monoclinic Be2Ge2As3P [C2], holes / r2SCAN with spin–orbit coupling (remark: The undoped crystal's own electrons and holes change the coefficient by 10 μV/K or more up to 10¹⁸ per cm³ at 900 K, and the second set's often at heavier doping and lower temperature too. Those values hang on the gap, and on giving electrons and holes the same relaxation time. r2SCAN usually makes a gap too narrow. HSE06 gives these bands a gap of 1.24 eV) / maximum S²σ/τ at room temperature: 8.7 ×10¹⁰ W/(m K² s) / maximum S²σ/τ at 600 K: 31 ×10¹⁰ W/(m K² s) / maximum S²σ/τ at 900 K: 60 ×10¹⁰ W/(m K² s)
orthorhombic BiCuSnS4 [Imma] / r2SCAN with spin–orbit coupling (remark: The undoped crystal's own electrons and holes change the coefficient by 10 μV/K or more up to 10²⁰ per cm³ at 300 K, up to 10²⁰ at 600 K and up to 10²¹ at 900 K, and the second set's often at heavier doping and lower temperature too. Those values, of which some even have their sign reversed, hang on the overlap, and on giving electrons and holes the same relaxation time. r2SCAN can close a real gap. HSE06 gives these bands a gap of 0.29 eV) / conductivity-to-relaxation-time ratio (undoped, c direction, 300 K): 2.5 ×10¹⁸ per Ω m s / conductivity-to-relaxation-time ratio (undoped, c direction, 600 K): 6.6 ×10¹⁸ per Ω m s / conductivity-to-relaxation-time ratio (undoped, c direction, 900 K): 12 ×10¹⁸ per Ω m s
tetragonal Y6InAl [P4/mmm] / r2SCAN / Drude plasma energy ħΩ_p: 2.59 eV / √⟨v_F²⟩: 3.28 ×10⁵ m/s / ρ_0λ product: 26.5 ×10⁻¹⁶ Ω m² / minimum plasma frequency: 2.58 eV / ħω_p (max): 2.60 eV / ρλ along the most favorable axis: 26.0 ×10⁻¹⁶ Ω m²
Sc2Mg3AgAu2 [P-4m2] / r2SCAN / intensity reflection coefficient at 450 nm: 39 % / intensity reflection coefficient at 550 nm: 46 % / intensity reflection coefficient at 633 nm: 51 % / intensity reflection coefficient at 650 nm: 53 %
orthorhombic La4SiO8 [Pnma], H_i / HSE06 / E(-1/+1) - E_VBM: 3.44 eV / E_CBM - E(-1/+1): 2.26 eV
GeMo2O7 [Cmmm] / r2SCAN+rVV10 / average volume per atom: 12.4 Å3/atom
orthorhombic Sc2HfCu4Si4 [Immm] / r2SCAN / bare Drude plasma energy: 3.31 eV / smallest principal Drude plasma energy ħω_p: 2.85 eV / lowest plasmon energy: 17.49 eV / fraction of incident sunlight absorbed by an opaque specimen: 48 % / T_lum (film thickness 10 nm): 20 % / width of the hyperbolic frequency range: 0.00 eV
monoclinic C13H8CuF3N2Se [C2/m] / r2SCAN+rVV10 / conduction-band effective mass at 9° from [10−1]: 0.99 m₀ / conduction-band effective mass at 5° from [101]: 3.6 m₀
tetragonal NbP [I41md], at 600 K / r2SCAN / median MFP of heat-carrying phonons: 64 nm / median group velocity of heat-carrying phonons: 3.9 km s⁻¹ / median phonon scattering time for heat-carrying modes: 14 ps
triclinic CaGe2O5 / r2SCAN / density: 4.85 g/cm^3 / energy above the lowest-energy combination of other phases: -11 meV atom⁻¹ / energy of cohesion: 5.29 eV per atom [measured: CaGe2O5 (phase not stated): density 4.86 g/cm³]
rhombohedral Co3Al3Si [R-3m] / r2SCAN / on-site magnetic moment m_Co: 0.51 Bohr magnetons
rhombohedral Rb2Mn3Br8 [R-3m] / r2SCAN+U+rVV10 / Weiss temperature: 3.8 K
tetragonal SrCa2SnO [P4/mmm] / HSE06 / calculated bandgap: 0.00 eV
cubic ZrVRu2 [Fm-3m] / r2SCAN / Drude plasma energy ħΩ_p: 3.50 eV / √⟨v_F²⟩: 3.75 ×10⁵ m/s / ρ_0λ product: 17.7 ×10⁻¹⁶ Ω m²
orthorhombic Ba2Ni3Ga5 [Ibam] / r2SCAN / colour parameter L*: 76 / a* coordinate in CIELAB color space: 2 / CIELAB yellow-blue coordinate b*: 5 / colour coordinate C* (CIELAB): 5
K2Mg2Nb4O13 [C2/m] / r2SCAN with spin–orbit coupling / spin splitting of the valence band: 0.00 meV / α (VB spin splitting): 0.00 eV Å / magnitude of the conduction-band spin splitting: 0.00 meV / spin-splitting parameter α of the conduction band: 0.00 eV Å